cubic SnAl3Ru4 (space group Im-3m) by r²SCAN → unit cell volume 225.6 Å³, number of formula units Z 2
tetragonal CdGe4Se5 (space group I4/mmm) by optPBE-vdW → volume of the conventional unit cell 469.7 Å³, number of formula units Z 2, volume per atom 23.49 Å³
Ti (space group Im-3m) by LDA → cell volume V (2 atoms) 31.71 Å³
AgLa2Y (space group I-4m2) by r²SCAN → volume of the conventional unit cell 239.3 Å³, number of formula units Z 2
rhombohedral HgMgSeTe (space group R3m) by PET-OMAD-S (machine-learned potential) → cell volume V (hexagonal axes, 12 atoms) 365.9 Å³, volume per atom 30.49 Å³
monoclinic Ni10Mn (space group C2/m) by MEAM (force field) → unit cell volume 243.2 Å³, number of atoms in the cell 22
tetragonal Ni4Zr3 (space group I4/mmm) by BEEF-vdW → cell volume (14 atoms) 223.4 Å³, volume per atom 15.95 Å³
cubic YLa3O6 (space group Ia-3) by r²SCAN → volume of the conventional unit cell (Z = 8) 1401 Å³
tetragonal Zn5Se4Te (space group I-4m2) by Stillinger-Weber (force field) → cell volume 479.7 Å³, number of atoms in the cell 20
trigonal Mo2VRbO8 (space group P-3m1) by r²SCAN → unit cell volume 207.8 Å³, number of formula units Z 1
trigonal Ag8NaK3 (space group P3m1) by PET-OMat-S (machine-learned potential) → unit cell volume 290.2 Å³, number of atoms in the cell 12
rhombohedral Al5In2As4P3 (space group R3m) by LDA → cell volume V (hexagonal axes) 953.6 Å³, number of formula units Z 3